First-principles data

Y_Ni substitutional defect at the interface between NiSi(100) and Si(111), 1.3×10¹⁴ per cm² by HSE06 (remark: another sort of site lies lower; a lone dopant may differ; an idealized interface; the same calculation in r2SCAN failed its lab check) => change in the conduction-band Schottky barrier with dopant segregation (doped − undoped) -0.09 eV
NbCrGe (space group P-62m), dilute As impurity by r²SCAN (remark: it replaces Ge; with a chemical potential of -0.04 eV for the replaced atom) => E_sol relative to the pure solute element -0.52 eV
NaSc2BiO6 (space group R3) by HSE06 => theoretical electronic gap between occupied and empty levels 3.508 eV
Ba4Ir3TaO12 (space group R-3m) by r²SCAN => ⟨q_Bader⟩(Ba) 1.63 e, ⟨q_Bader⟩(Ir) 1.57 e, ⟨q_Bader⟩(Ta) 2.94 e, ⟨q_Bader⟩(O) -1.18 e
K6PbO5 (space group I4mm) by r²SCAN => hole effective mass in the ab plane 8.4 m0, m_h* along c 23 m0
Ba2Au3Ga (space group Pmm2) by PBEsol => heat of formation -0.66 eV/atom
Cu3Au-type NbIr3 by rev-vdW-DF2 => theoretical band gap 0.00 eV
Ti2Sn3 (space group Cmce), V_Ti^{×}, site 8f at 0 0.08 0.55, Ti-rich by r²SCAN => ΔE_f without atomic relaxation 2.24 eV
SrMgP3O2N5 (space group P21/c), C_N, site 4e at 0.32 0.02 0.7 by DD-RSH-CAM => donor level (0/+) above E_v 1.20 eV, donor ionization energy (0/+) 5.74 eV, acceptor ionization energy (-/0) 3.04 eV, acceptor level (-/0) below E_c 3.90 eV
NaNiIO6 (space group P312) by r2SCAN+U+rVV10 => theoretical band gap 1.96 eV
C10H14AuF3N5O2P (space group P-1) by r2SCAN+rVV10 => mean atoms-in-molecules (AIM) basin volume for Au 31.1 Å3, mean atoms-in-molecules (AIM) basin volume for C 8.3 Å3, mean atoms-in-molecules (AIM) basin volume for P 9.3 Å3, mean atoms-in-molecules (AIM) basin volume for O 18.1 Å3, mean atoms-in-molecules (AIM) basin volume for N 15.2 Å3, mean atoms-in-molecules (AIM) basin volume for H 5.5 Å3
Sm3Au3Sb4 (space group I-43d) by r2SCAN+rVV10 (remark: 4f levels left out) => theoretical band gap 0.74 eV